1. Ti2WO7 (C2/m, No. 12): r2SCAN+rVV10 volume of the unit cell (60 atoms) 751.8 Å³
2. ordered In0.25Al0.75P0.5Sb0.25As0.25 (Amm2, No. 38): rVV10 volume of the unit cell (16 atoms) 403.7 Å³
3. In2GaSb3 (P-3m1, No. 164): DFT (PBEsol) volume of the conventional unit cell 156.1 Å³, number of formula units Z 1
4. Ni6PdPt5 (Immm): DFT (r2SCAN) unit cell volume (24 atoms) 313.9 Å³, volume per atom 13.08 Å³
5. Zr2CuAl (Pmmm, No. 47): MS-B86bl unit cell volume (Z = 1) 72.59 Å³
6. InBSb2 (R3m, No. 160): DFT (r2SCAN) conventional cell volume (hexagonal axes) 315.6 Å³, number of formula units Z 3, volume per atom 26.30 Å³
7. YGa (Cmcm, No. 63): RPBE unit cell volume (8 atoms) 198.6 Å³
8. AlZrMoS5 (R3m, No. 160): r2SCAN+rVV10 unit cell volume (hexagonal axes) 3777 Å³, number of formula units Z 24, volume per atom 19.67 Å³
9. Ta3Pt (Pm-3n): DFT (PBEsol) unit cell volume 135.4 Å³, number of formula units Z 2
10. CsZnBi (P4/nmm, No. 129): PET-MAD-S 1.6 (machine-learned potential) volume of the conventional unit cell 215.1 Å³, number of atoms in the cell 6
11. K3Cu3Th2S7 (Cmcm, No. 63): r2SCAN+D4 unit cell volume 1394 Å³, number of atoms in the cell 60, volume per atom 23.24 Å³
12. CdScBi (P4/nmm, No. 129): DFT (r2SCAN) cell volume (6 atoms) 158.9 Å³
13. NbPt8 (I4/mmm, No. 139): GFN1-xTB (tight binding) volume of the unit cell (Z = 2) 304.3 Å³
14. ordered Cd0.4Zn0.6Se0.4Te0.6 (R3m, No. 160): PBEsol+U unit cell volume (hexagonal axes, 30 atoms) 834.0 Å³
15. Na6CrS4 (P63mc, No. 186): PET-OMat-S (machine-learned potential) unit cell volume 486.3 Å³, number of atoms in the cell 22
16. NaLaGe (Pnma, No. 62): DFT (r2SCAN) unit cell volume (12 atoms) 326.4 Å³, volume per atom 27.20 Å³
17. Ge3CO8 (C2, No. 5): DFT (r2SCAN) unit-cell volume (24 atoms) 364.2 Å³, volume per atom 15.17 Å³
18. C16H11N3 (P-1, No. 2): r2SCAN+rVV10 unit-cell volume 596.4 Å³, number of atoms in the cell 60, volume per atom 9.940 Å³
19. ZnInGa6 (P4/mmm, No. 123): DFT (r2SCAN) unit cell volume 148.2 Å³, number of formula units Z 1
20. NiAs-type MgS (P63/mmc): PET-OMAD-S (machine-learned potential) cell volume V 70.00 Å³, number of formula units Z 2
21. Mg2IrO4 (P2/m, No. 10): hybrid DFT (HSE06) unit cell volume (Z = 1) 73.72 Å³
22. Rh6TlSb4 (P-6m2, No. 187): DFT (r2SCAN) conventional cell volume 200.9 Å³, number of formula units Z 1
23. GeSiO4 (P-6m2): DFT (PBEsol) volume of the unit cell 226.9 Å³, number of formula units Z 2, volume per atom 18.90 Å³
24. YSbS3 (P21/m): PET-OMAD-S (machine-learned potential) unit cell volume 222.8 Å³, number of atoms in the cell 10
25. K2LiVBr6 (C2/m, No. 12): r2SCAN+rVV10 unit-cell volume 566.8 Å³, number of atoms in the cell 20, volume per atom 28.34 Å³
26. Zr3As (Pm-3n, No. 223): optPBE-vdW conventional cell volume (8 atoms) 165.2 Å³
27. Mn3Fe5 (R32, No. 155): MS-B86bl (remark: doubtful: it relaxed to a cell whose proportions differ from the given one's by over 8%) cell volume (hexagonal axes, 24 atoms) 270.2 Å³, volume per atom 11.26 Å³
28. BaPt2Cu3 (P6/mmm, No. 191): r2SCAN+SOC unit cell volume 106.9 Å³, number of formula units Z 1, volume per atom 17.82 Å³
29. ceria (CeO2) (Fm-3m, No. 225): r2SCAN+rVV10 unit cell volume 159.4 Å³, number of formula units Z 4
30. GeTiO4 (Cmmm): PET-OMat-S (machine-learned potential) cell volume 123.1 Å³, number of atoms in the cell 12, volume per atom 10.26 Å³
31. Ti7Ir (Pm-3, No. 200): DFT-LDA volume of the conventional unit cell (Z = 1) 122.1 Å³
32. CaTa2O6 (P-31m): DFT (PBE) unit-cell volume (9 atoms) 123.1 Å³, volume per atom 13.68 Å³